Formula, Symmetry, Method, Result
monoclinic Sb₂O₅, "P2₁/c, No. 14", r2SCAN+rVV10, conventional cell volume 158.5 Å³; number of atoms in the cell 14
LaBeB, P-6m2, DFT (r2SCAN), conventional cell volume 49.53 Å³; number of formula units Z 1